Simulation summary

DFT-r2SCAN gives Au7In3 in which Ag and Bi respectively replace 4 of 42 Au and 4 of 18 In atoms (remark: it fails the test of stability) a volumetric change from elements to compound of -4.71 %, an enthalpy of formation from the elements of -0.1137 eV/atom and an energy above the convex hull of competing phases of 0.0188 eV/atom. DFT-r2SCAN gives Cu9Al4 in which Au and Sn respectively replace 14 of 36 Cu and 8 of 16 Al atoms (remark: it fails the test of stability) a volumetric change from elements to compound of -4.62 %, an enthalpy of formation from the elements of -0.1259 eV/atom and an energy above the convex hull of competing phases of 0.0689 eV/atom. DFT-r2SCAN predicts that AuSn with 1/10 substitution of Au atoms by Co has a volumetric change from elements to compound of 0.466 %, an enthalpy of formation from the elements of -0.164 eV/atom and an energy above the convex hull of competing phases of 0.016 eV/atom. DFT-r2SCAN predicts that Cu6Sn5 with 3/10 substitution of Sn atoms by Pb has a volumetric change from elements to compound of -5.25 %, an enthalpy of formation from the elements of 0.0196 eV/atom and an energy above the convex hull of competing phases of 0.053 eV/atom.